1. orthorhombic Cr₃C₂(101) on tetragonal GeO₂(110): r2SCAN+rVV10 minimum distance across the interface d_min 1.94 Å, potential step due to the interface dipole -0.95 eV
2. Cmc21 Bi2SiO5(100) on F-43m AlAs(110): r2SCAN+rVV10 minimum distance across the interface d_min 1.77 Å
3. tetragonal WSi₂(001) on SnSe(010) [Cmcm]: r2SCAN+rVV10 minimum distance across the interface d_min 2.37 Å, potential step due to the interface dipole 0.76 eV
4. tetragonal MnAl(001) on rhombohedral BaTiO₃(112̄0): r2SCAN+rVV10 minimum distance across the interface d_min 1.76 Å, potential step due to the interface dipole 0.76 eV
5. P63/mmc AuSn(10-10) on P63/mmc MoS2(0001): r2SCAN+rVV10 minimum distance across the interface d_min 2.82 Å, potential step due to the interface dipole -0.37 eV
6. P4/nmm AgLaOS(001) on P-4m2 InGaSb2(001) [zincblende (100)]: r2SCAN+rVV10 minimum distance across the interface d_min 2.49 Å
7. orthorhombic NiB(010) on tetragonal ZnSb₂O₆(100): r2SCAN+rVV10 minimum distance across the interface d_min 1.37 Å, potential step due to the interface dipole -1.26 eV
8. cubic Si(111) on rhombohedral RbTmO₂(101̄4): r2SCAN+rVV10 minimum distance across the interface d_min 1.68 Å